Calculated properties

Task: estimate the r²SCAN+rVV10 result for Zn2Al2S5 (R-3m, rhombohedral).
Answer: total spin moment 0.00 μB per formula unit

Q: What does r2SCAN give for LaScTe3 (Pnma, orthorhombic)?
A: The total spin moment is 0.00 μB/formula unit.

Task: estimate the r²SCAN+rVV10 result for ZnFeAl2Te6 (P-1, triclinic) (remark: the magnetic order is undecided).
Answer: net moment per formula unit 0.22 μB

Task: estimate the BEEF-vdW result for SnMoO4 (I41md, tetragonal).
Answer: net magnetic moment 2.00 μB per formula unit

Q: What does r2SCAN give for Bi4Ni6O19 (I23, cubic)?
A: The magnetic moment is 1.99 μB/formula unit.

Task: estimate the r²SCAN+rVV10 result for Ti2RuCuP2 (P-4m2, tetragonal).
Answer: total spin moment per formula unit 0.00 μB

Q: What does r2SCAN give for Rh2Ge (Fm-3m, cubic)?
A: The magnetic moment is 0.00 μB/formula unit.

Q: What does r2SCAN give for ScTi3Co3Pd9 (R-3m) (remark: the magnetic order is undecided)?
A: The net magnetic moment is 3.07 μB/formula unit.

Task: estimate the r2SCAN result for Ti2CrMn2Fe (C2/m, monoclinic) (remark: doubtful; another spin order may be lower).
Answer: net moment 3.42 μB/formula unit

Q: What does HISS give for AcCuTeO6 (P312, trigonal) (remark: other calculations of this phase find no net moment)?
A: The net magnetic moment is 2.00 μB per formula unit.

Q: What does r2SCAN give for Al2CO (Pna21, orthorhombic)?
A: The total magnetic moment is 0.00 μB per formula unit.

Task: estimate the r2SCAN result for Cs2Ag2La2BrCl9 (C2, monoclinic).
Answer: magnetic moment per formula unit 0.00 μB

Q: What does r2SCAN give for LiVP3O10H (C2, monoclinic) (remark: another spin order may be lower)?
A: The net moment per formula unit is 2.00 μB.

Task: estimate the r2SCAN result for EuThGe2O7 (C2, monoclinic).
Answer: net moment m per formula unit 6.98 μ_B

Q: What does LAK give for orthorhombic Ca2Si (Pnma)?
A: The total magnetic moment is 0.00 μB per formula unit.

Q: What does r2SCAN give for double perovskite Cs2BiInCl6?
A: The magnetic moment is 0.00 μB per formula unit.